Simulation summary

[RPA@r2SCAN] ordered Ba0.5Sr0.5O2 [Cmmm, No. 65] (remark: doubtful: the cell and its end members may not have kept one structure): energy of mixing ΔE_mix (reference states: BaO2 and SrO2, both in space group I4/mmm) = 35.58 meV/atom